Calculations on AlCo<sub>3</sub>Mn<sub>2</sub> in #65 with GGA-PBEsol yield a unit cell volume of 133.3 Å³ and a number of atoms in the cell of 12.
Calculations on CuRhZn<sub>2</sub> in #99 with PET-OMat-S (machine-learned potential) yield a unit cell volume (Z = 1) of 54.63 Å³.
Calculations on TiCo in Pm-3m with r²SCAN (remark: not the ground state) yield a unit cell volume (Z = 1) of 26.66 Å³ and a volume per atom of 13.33 Å³.
Calculations on Sc6Zr2O in C2/m with r²SCAN yield a unit cell volume of 383.9 Å³ and a number of atoms in the cell of 18.
With PBEsol+D3(BJ), we obtain for LiSn in #10 a unit cell volume of 112.5 Å³ and a number of atoms in the cell of 6.
Calculations on Mg<sub>3</sub>Pb<sub>2</sub>S<sub>4</sub>Se in #44 with GGA-PBEsol yield a unit cell volume (Z = 2) of 549.7 Å³.
Calculations on ClO<sub>6</sub>PtRb in #149 with r2SCAN+D3(BJ)-ATM yield a unit cell volume of 130.5 Å³ and a number of formula units Z of 1.
With vdW-DF3-opt1, we obtain for Al<sub>3</sub>CoNi<sub>2</sub> in #164 a unit cell volume (6 atoms) of 70.19 Å³.